Simulation summary

## titanium copper nitride (Ti3CuN) (space group Cmcm, No. 63)
r²SCAN results
E_hull: 0.0 meV atom⁻¹
crystal binding energy relative to isolated atoms: 5.49 eV/atom
electronic density of states at the Fermi level N(E_F): 0.74 per eV per atom
bare linear specific-heat coefficient γ_b: 8.70 mJ/(mol K²)
ρ_calc: 5.63 g/cm3

## scandium iridium germanide (Sc3IrGe3) (space group Pnma, No. 62)
r²SCAN results
E_hull: 20 meV atom⁻¹
crystal binding energy relative to isolated atoms: 5.34 eV/atom
electronic density of states at the Fermi level N(E_F): 0.45 per eV per atom
bare linear specific-heat coefficient γ_b: 7.42 mJ/(mol K²)
ρ_calc: 7.18 g/cm3
ΔE_f with SOC: -0.931 eV/atom

## barium platinum plutonium oxide (Ba2PtPuO6) (space group C2/m, No. 12)
r²SCAN+U results
E_hull: 72 meV atom⁻¹
electronic density of states at the Fermi level N(E_F): 0.08 per eV per atom
bare linear specific-heat coefficient γ_b: 2.0 mJ/(mol K²)
ρ_calc: 8.12 g/cm3
N(E_F) including spin-orbit coupling: 0.11 per eV per atom

## Yb2S3 (ytterbium sesquisulfide) (space group Pnma, No. 62)
r²SCAN results
E_hull: 77 meV atom⁻¹
crystal binding energy relative to isolated atoms: 4.59 eV/atom
electronic density of states at the Fermi level N(E_F): 0.81 per eV per atom
bare linear specific-heat coefficient γ_b: 9.50 mJ/(mol K²)
ρ_calc: 7.01 g/cm3
ΔE_f with SOC: -2.045 eV/atom
experiment: Yb2S3 (rhombohedral, R-3c): density 6.04 g/cm³ (theoretical density)

## Ba-Hg-In compound Ba3Hg10In (space group Immm, No. 71)
r²SCAN results
E_hull: 1 meV atom⁻¹
crystal binding energy relative to isolated atoms: 1.40 eV/atom
electronic density of states at the Fermi level N(E_F): 0.45 per eV per atom
bare linear specific-heat coefficient γ_b: 14.8 mJ/(mol K²)
ρ_calc: 10.45 g/cm3
ΔE_f with SOC: -0.500 eV/atom

## gold indium telluride (AuIn2Te4) (space group P3m1, No. 156)
r²SCAN+rVV10 results
E_hull: 105 meV atom⁻¹
crystal binding energy relative to isolated atoms: 2.95 eV/atom
electronic density of states at the Fermi level N(E_F): 0.27 per eV per atom
bare linear specific-heat coefficient γ_b: 4.48 mJ/(mol K²)
ρ_calc: 6.77 g/cm3
ΔE_f with SOC: -0.217 eV/atom

## Zr-Cu-Zn compound Zr3Cu4Zn4 (space group Immm, No. 71)
r²SCAN results
E_hull: 81 meV atom⁻¹
crystal binding energy relative to isolated atoms: 3.70 eV/atom
electronic density of states at the Fermi level N(E_F): 0.57 per eV per atom
bare linear specific-heat coefficient γ_b: 14.9 mJ/(mol K²)
ρ_calc: 7.73 g/cm3

## TiNi6Al5 (space group Immm)
r²SCAN results
E_hull: 24 meV atom⁻¹
crystal binding energy relative to isolated atoms: 4.85 eV/atom
electronic density of states at the Fermi level N(E_F): 0.48 per eV per atom
bare linear specific-heat coefficient γ_b: 13.6 mJ/(mol K²)
ρ_calc: 6.16 g/cm3

## BaCu2As2 (space group P4/mmm)
r²SCAN results
E_hull: 74 meV atom⁻¹
crystal binding energy relative to isolated atoms: 3.66 eV/atom
electronic density of states at the Fermi level N(E_F): 0.38 per eV per atom
bare linear specific-heat coefficient γ_b: 4.55 mJ/(mol K²)
ρ_calc: 6.57 g/cm3

## YMg4Al2 (space group Cmmm)
r²SCAN results
E_hull: 112 meV atom⁻¹
crystal binding energy relative to isolated atoms: 2.73 eV/atom
electronic density of states at the Fermi level N(E_F): 0.36 per eV per atom
bare linear specific-heat coefficient γ_b: 5.88 mJ/(mol K²)
ρ_calc: 2.53 g/cm3

## Y2Au2Sn (space group P4/mbm)
r²SCAN results
E_hull: 40 meV atom⁻¹
crystal binding energy relative to isolated atoms: 4.59 eV/atom
electronic density of states at the Fermi level N(E_F): 0.36 per eV per atom
bare linear specific-heat coefficient γ_b: 4.20 mJ/(mol K²)
ρ_calc: 9.78 g/cm3
ΔE_f with SOC: -0.944 eV/atom

## Cr-Rh-Ir compound CrRh12Ir3 (space group P4/mmm, No. 123)
r²SCAN results
E_hull: 21 meV atom⁻¹
crystal binding energy relative to isolated atoms: 5.67 eV/atom
electronic density of states at the Fermi level N(E_F): 1.05 per eV per atom
bare linear specific-heat coefficient γ_b: 39.7 mJ/(mol K²)
ρ_calc: 14.05 g/cm3
ΔE_f with SOC: -0.049 eV/atom

## Y-Au-Sn compound Y2AuSn2 (space group C2/m, No. 12)
r²SCAN results
E_hull: 98 meV atom⁻¹
crystal binding energy relative to isolated atoms: 4.46 eV/atom
electronic density of states at the Fermi level N(E_F): 0.63 per eV per atom
bare linear specific-heat coefficient γ_b: 7.35 mJ/(mol K²)
ρ_calc: 8.14 g/cm3
ΔE_f with SOC: -0.833 eV/atom

## Ba-Mg-Ag compound Ba2Mg3Ag2 (space group C2/m, No. 12)
r²SCAN results
E_hull: 67 meV atom⁻¹
crystal binding energy relative to isolated atoms: 2.27 eV/atom
electronic density of states at the Fermi level N(E_F): 0.58 per eV per atom
bare linear specific-heat coefficient γ_b: 9.59 mJ/(mol K²)
ρ_calc: 4.38 g/cm3

## RbHPo (space group Amm2, No. 38)
r²SCAN+rVV10 results
E_hull: 16 meV atom⁻¹
crystal binding energy relative to isolated atoms: 2.46 eV/atom
electronic density of states at the Fermi level N(E_F): 0.47 per eV per atom
bare linear specific-heat coefficient γ_b: 3.36 mJ/(mol K²)
ρ_calc: 4.97 g/cm3
ΔE_f with SOC: -0.564 eV/atom

## yttrium scandium antimonide (Y2ScSb3) (space group C2/m, No. 12)
r²SCAN+rVV10 results
E_hull: 13 meV atom⁻¹
crystal binding energy relative to isolated atoms: 4.85 eV/atom
electronic density of states at the Fermi level N(E_F): 0.12 per eV per atom
bare linear specific-heat coefficient γ_b: 1.74 mJ/(mol K²)
ρ_calc: 5.79 g/cm3
ΔE_f with SOC: -1.301 eV/atom

## La2Ga3Si (space group P-6m2)
r²SCAN results
E_hull: 13 meV atom⁻¹
crystal binding energy relative to isolated atoms: 4.32 eV/atom
electronic density of states at the Fermi level N(E_F): 0.37 per eV per atom
bare linear specific-heat coefficient γ_b: 5.28 mJ/(mol K²)
ρ_calc: 6.15 g/cm3

## Ti4Mo2C3As3 (space group C2/c)
r²SCAN results
E_hull: 0.0 meV atom⁻¹
crystal binding energy relative to isolated atoms: 5.92 eV/atom
electronic density of states at the Fermi level N(E_F): 0.32 per eV per atom
bare linear specific-heat coefficient γ_b: 9.1 mJ/(mol K²)
ρ_calc: 6.75 g/cm3

## lanthanum cobalt germanide (LaCoGe2) (space group Cmmm, No. 65)
r²SCAN results
E_hull: 25 meV atom⁻¹
crystal binding energy relative to isolated atoms: 4.73 eV/atom
electronic density of states at the Fermi level N(E_F): 0.38 per eV per atom
bare linear specific-heat coefficient γ_b: 3.60 mJ/(mol K²)
ρ_calc: 7.34 g/cm3

## strontium ruthenium gold nitride (Sr2RuAuN) (space group P4/mmm, No. 123)
r²SCAN results
E_hull: 42 meV atom⁻¹
crystal binding energy relative to isolated atoms: 4.24 eV/atom
electronic density of states at the Fermi level N(E_F): 0.32 per eV per atom
bare linear specific-heat coefficient γ_b: 3.75 mJ/(mol K²)
ρ_calc: 7.36 g/cm3
ΔE_f with SOC: -0.612 eV/atom

## Ca-Ni-Pd-Al compound CaNiPdAl5 (space group Imm2, No. 44)
r²SCAN results
E_hull: 47 meV atom⁻¹
crystal binding energy relative to isolated atoms: 4.17 eV/atom
electronic density of states at the Fermi level N(E_F): 0.31 per eV per atom
bare linear specific-heat coefficient γ_b: 5.76 mJ/(mol K²)
ρ_calc: 4.05 g/cm3

## hafnium rhenium silicide (HfReSi2) (space group Pbam, No. 55)
r²SCAN results
E_hull: 57 meV atom⁻¹
crystal binding energy relative to isolated atoms: 6.43 eV/atom
electronic density of states at the Fermi level N(E_F): 0.48 per eV per atom
bare linear specific-heat coefficient γ_b: 4.52 mJ/(mol K²)
ρ_calc: 11.35 g/cm3
ΔE_f with SOC: -0.612 eV/atom

## Sr2IrAl3 (space group P63/mmc)
r²SCAN results
E_hull: 68 meV atom⁻¹
crystal binding energy relative to isolated atoms: 4.09 eV/atom
electronic density of states at the Fermi level N(E_F): 0.51 per eV per atom
bare linear specific-heat coefficient γ_b: 7.26 mJ/(mol K²)
ρ_calc: 5.68 g/cm3
ΔE_f with SOC: -0.504 eV/atom

## La2IrGa2 (space group C2/m)
r²SCAN results
E_hull: 52 meV atom⁻¹
crystal binding energy relative to isolated atoms: 4.91 eV/atom
electronic density of states at the Fermi level N(E_F): 0.75 per eV per atom
bare linear specific-heat coefficient γ_b: 8.80 mJ/(mol K²)
ρ_calc: 8.13 g/cm3
ΔE_f with SOC: -0.766 eV/atom

## La-Mg-Ag-Au compound LaMgAgAu (space group F-43m, No. 216)
r²SCAN results
E_hull: 59 meV atom⁻¹
crystal binding energy relative to isolated atoms: 3.49 eV/atom
electronic density of states at the Fermi level N(E_F): 0.89 per eV per atom
bare linear specific-heat coefficient γ_b: 8.40 mJ/(mol K²)
ρ_calc: 8.36 g/cm3
ΔE_f with SOC: -0.512 eV/atom

## silver palladium oxide (AgPd3O6) (space group Cmmm, No. 65)
r²SCAN results
E_hull: 0.0 meV atom⁻¹
crystal binding energy relative to isolated atoms: 3.71 eV/atom
electronic density of states at the Fermi level N(E_F): 0.20 per eV per atom
bare linear specific-heat coefficient γ_b: 4.8 mJ/(mol K²)
ρ_calc: 7.60 g/cm3

## Sc4IrPd2Sn (space group R-3m)
r²SCAN results
E_hull: 34 meV atom⁻¹
crystal binding energy relative to isolated atoms: 5.24 eV/atom
electronic density of states at the Fermi level N(E_F): 0.52 per eV per atom
bare linear specific-heat coefficient γ_b: 9.76 mJ/(mol K²)
ρ_calc: 7.82 g/cm3
ΔE_f with SOC: -0.901 eV/atom

## cesium rubidium barium chloride (Cs2Rb3BaCl6) (space group C2/m, No. 12)
r²SCAN+rVV10 results
E_hull: 82 meV atom⁻¹
crystal binding energy relative to isolated atoms: 3.40 eV/atom
electronic density of states at the Fermi level N(E_F): 0.35 per eV per atom
bare linear specific-heat coefficient γ_b: 9.8 mJ/(mol K²)
ρ_calc: 3.31 g/cm3

## Ca-Y-Pd compound CaY2Pd9 (space group P4/mmm, No. 123)
r²SCAN results
E_hull: 18 meV atom⁻¹
crystal binding energy relative to isolated atoms: 4.70 eV/atom
electronic density of states at the Fermi level N(E_F): 0.53 per eV per atom
bare linear specific-heat coefficient γ_b: 15.0 mJ/(mol K²)
ρ_calc: 9.48 g/cm3

## La2GeTe (space group R-3m, No. 166)
r²SCAN+rVV10 results
E_hull: 0.0 meV atom⁻¹
crystal binding energy relative to isolated atoms: 5.25 eV/atom
electronic density of states at the Fermi level N(E_F): 0.09 per eV per atom
bare linear specific-heat coefficient γ_b: 0.80 mJ/(mol K²)
ρ_calc: 6.10 g/cm3
ΔE_f with SOC: -1.493 eV/atom

## Mg-Au-Zn compound Mg2Au9Zn3 (space group C222, No. 21)
r²SCAN results
E_hull: 66 meV atom⁻¹
crystal binding energy relative to isolated atoms: 3.03 eV/atom
electronic density of states at the Fermi level N(E_F): 0.27 per eV per atom
bare linear specific-heat coefficient γ_b: 9.1 mJ/(mol K²)
ρ_calc: 13.56 g/cm3
ΔE_f with SOC: -0.275 eV/atom

## promethium ytterbium sulfide (PmYbS3) (space group Cmcm, No. 63)
r²SCAN results
E_hull: 21 meV atom⁻¹
electronic density of states at the Fermi level N(E_F): 0.15 per eV per atom
bare linear specific-heat coefficient γ_b: 1.75 mJ/(mol K²)
ρ_calc: 5.96 g/cm3
net moment μ_net not counting the promethium 4f electrons: 0.00 μB per formula unit
ΔE_f with SOC: -2.232 eV/atom